Calculated properties

Calculations on IrSc$_{3}$Y$_{3}$Ge$_{2}$ (Amm2, no. 38) with DFT (r2SCAN) (remark: metallic, and in good metals electrons carry most of the heat) yield a bulk-to-shear modulus ratio of 1.68, a P-wave velocity V$_{P}$ of 5.04 km s⁻¹, a transverse acoustic velocity of 2.91 km s⁻¹, a Debye-averaged speed of sound of 3.23 km s⁻¹, a T$_{Debye}$ of 338 K and a κ$_{ph}$,min of 0.75 W m⁻¹ K⁻¹.
Calculations on PdAg$_{2}$SrF$_{6}$ (P2$_{1}$/c, no. 14) with DFT (r2SCAN) yield a bulk-to-shear modulus ratio of 3.53, a P-wave velocity V$_{P}$ of 3.46 km s⁻¹, a transverse acoustic velocity of 1.57 km s⁻¹, a Debye-averaged speed of sound of 1.77 km s⁻¹, a T$_{Debye}$ of 212 K and a κ$_{ph}$,min of 0.59 W m⁻¹ K⁻¹.
With DFT (r2SCAN), we obtain for GaIrSr (P4/nmm, no. 129) (remark: metallic, and in good metals electrons carry most of the heat) a bulk-to-shear modulus ratio of 1.34, a P-wave velocity V$_{P}$ of 3.33 km s⁻¹, a transverse acoustic velocity of 2.04 km s⁻¹, a Debye-averaged speed of sound of 2.25 km s⁻¹, a T$_{Debye}$ of 233 K and a κ$_{ph}$,min of 0.50 W m⁻¹ K⁻¹.
With DFT (r2SCAN), we obtain for Pb$_{2}$K$_{6}$O$_{5}$ (P$\bar{1}$, no. 2) a bulk-to-shear modulus ratio of 1.77, a P-wave velocity V$_{P}$ of 3.31 km s⁻¹, a transverse acoustic velocity of 1.88 km s⁻¹, a Debye-averaged speed of sound of 2.09 km s⁻¹, a T$_{Debye}$ of 219 K and a κ$_{ph}$,min of 0.49 W m⁻¹ K⁻¹.
With DFT (r2SCAN), we obtain for Mo$_{3}$Nb$_{2}$ (P4/mmm, no. 123) (remark: metallic, and in good metals electrons carry most of the heat) a bulk-to-shear modulus ratio of 2.65, a P-wave velocity V$_{P}$ of 6.07 km s⁻¹, a transverse acoustic velocity of 3.04 km s⁻¹, a Debye-averaged speed of sound of 3.41 km s⁻¹, a T$_{Debye}$ of 399 K and a κ$_{ph}$,min of 1.0 W m⁻¹ K⁻¹. Experiment gives Nb0.4Mo0.6 (alloy, bcc, Im-3m) a Debye temperature of 429 K (calorimetric).
With DFT (r2SCAN), we obtain for Bi$_{2}$EuS$_{4}$ (Pnma, no. 62) a bulk-to-shear modulus ratio of 2.03, a P-wave velocity V$_{P}$ of 3.78 km s⁻¹, a transverse acoustic velocity of 2.06 km s⁻¹, a Debye-averaged speed of sound of 2.30 km s⁻¹, a T$_{Debye}$ of 234 K and a κ$_{ph}$,min of 0.52 W m⁻¹ K⁻¹.
With DFT (r2SCAN), we obtain for SnPtRu$_{2}$Sc$_{4}$ (R$\bar{3}$m, no. 166) (remark: metallic, and in good metals electrons carry most of the heat) a bulk-to-shear modulus ratio of 2.70, a P-wave velocity V$_{P}$ of 4.98 km s⁻¹, a transverse acoustic velocity of 2.48 km s⁻¹, a Debye-averaged speed of sound of 2.78 km s⁻¹, a T$_{Debye}$ of 317 K and a κ$_{ph}$,min of 0.81 W m⁻¹ K⁻¹.
With DFT (r2SCAN), we obtain for AgTeO$_{4}$ (Cccm, no. 66) a bulk-to-shear modulus ratio of 3.06, a P-wave velocity V$_{P}$ of 4.61 km s⁻¹, a transverse acoustic velocity of 2.20 km s⁻¹, a Debye-averaged speed of sound of 2.47 km s⁻¹, a T$_{Debye}$ of 302 K and a κ$_{ph}$,min of 0.84 W m⁻¹ K⁻¹.
With DFT (r2SCAN), we obtain for Cu6Zn3Ga (P21/m) (remark: metallic, and in good metals electrons carry most of the heat) a bulk-to-shear modulus ratio of 3.12, a P-wave velocity V$_{P}$ of 4.77 km s⁻¹, a transverse acoustic velocity of 2.26 km s⁻¹, a Debye-averaged speed of sound of 2.54 km s⁻¹, a T$_{Debye}$ of 328 K and a κ$_{ph}$,min of 0.97 W m⁻¹ K⁻¹.
Calculations on Hf$_{5}$YN$_{6}$ (C2/m, no. 12) with DFT (r2SCAN) (remark: metallic, and in good metals electrons carry most of the heat) yield a bulk-to-shear modulus ratio of 1.58, a P-wave velocity V$_{P}$ of 6.26 km s⁻¹, a transverse acoustic velocity of 3.67 km s⁻¹, a Debye-averaged speed of sound of 4.07 km s⁻¹, a T$_{Debye}$ of 529 K and a κ$_{ph}$,min of 1.4 W m⁻¹ K⁻¹.
With DFT (r2SCAN), we obtain for Zr$_{7}$Mg (Fm$\bar{3}$m, no. 225) (remark: metallic, and in good metals electrons carry most of the heat) a bulk-to-shear modulus ratio of 2.66, a P-wave velocity V$_{P}$ of 4.59 km s⁻¹, a transverse acoustic velocity of 2.29 km s⁻¹, a Debye-averaged speed of sound of 2.57 km s⁻¹, a T$_{Debye}$ of 269 K and a κ$_{ph}$,min of 0.63 W m⁻¹ K⁻¹.
Calculations on BaZn2Sn2O7 (I4/mmm) with DFT (r2SCAN) yield a bulk-to-shear modulus ratio of 2.12, a P-wave velocity V$_{P}$ of 6.21 km s⁻¹, a transverse acoustic velocity of 3.34 km s⁻¹, a Debye-averaged speed of sound of 3.73 km s⁻¹, a T$_{Debye}$ of 480 K and a κ$_{ph}$,min of 1.3 W m⁻¹ K⁻¹.
Calculations on VMoTeSe3 (P3m1) with r2SCAN+rVV10 (remark: metallic, and in good metals electrons carry most of the heat) yield a bulk-to-shear modulus ratio of 1.60, a P-wave velocity V$_{P}$ of 3.55 km s⁻¹, a transverse acoustic velocity of 2.07 km s⁻¹, a Debye-averaged speed of sound of 2.30 km s⁻¹, a T$_{Debye}$ of 245 K and a κ$_{ph}$,min of 0.55 W m⁻¹ K⁻¹.
Calculations on C$_{8}$H$_{24}$FeGe$_{4}$N$_{2}$S$_{10}$ (I$\bar{4}$, no. 82) with r2SCAN+rVV10 yield a bulk-to-shear modulus ratio of 1.95, a P-wave velocity V$_{P}$ of 3.83 km s⁻¹, a transverse acoustic velocity of 2.12 km s⁻¹, a Debye-averaged speed of sound of 2.36 km s⁻¹, a T$_{Debye}$ of 301 K and a κ$_{ph}$,min of 0.82 W m⁻¹ K⁻¹.
Calculations on C10H8B2N4F4 (C2/m) with r2SCAN+rVV10 yield a bulk-to-shear modulus ratio of 2.35, a P-wave velocity V$_{P}$ of 3.73 km s⁻¹, a transverse acoustic velocity of 1.94 km s⁻¹, a Debye-averaged speed of sound of 2.17 km s⁻¹, a T$_{Debye}$ of 307 K and a κ$_{ph}$,min of 0.95 W m⁻¹ K⁻¹.
With DFT (r2SCAN), we obtain for Al$_{2}$Ir$_{2}$CoFeV$_{2}$ (P$\bar{4}$m2, no. 115) (remark: metallic, and in good metals electrons carry most of the heat) a bulk-to-shear modulus ratio of 2.12, a P-wave velocity V$_{P}$ of 5.75 km s⁻¹, a transverse acoustic velocity of 3.10 km s⁻¹, a Debye-averaged speed of sound of 3.46 km s⁻¹, a T$_{Debye}$ of 438 K and a κ$_{ph}$,min of 1.2 W m⁻¹ K⁻¹.